Computed values

NiAu5 [Cmmm]
functional: r²SCAN
V_zz at the Ni nucleus: -4.93 ×10²¹ V/m²
asymmetry parameter of the electric field gradient at Ni: 0.05
Ni quadrupolar coupling magnitude: 19.3 MHz
highest-frequency Ni NQR line: 9.67 MHz

calcium lanthanum germanide (Ca₂La₃Ge₃) [P6₃/mcm, no. 193], (112̄0) surface
functional: r²SCAN
surface formation energy: 0.90 J/m²

ordered Ta₀.₅Nb₀.₅O₂ [Cmmm, no. 65]
functional: HSE
calculated bandgap energy: 0.00 eV

calcium bismuth oxide (CaBi₂O₆) [P3̄1m, no. 162]
functional: r²SCAN
average volume per atom: 14.7 Å^3/atom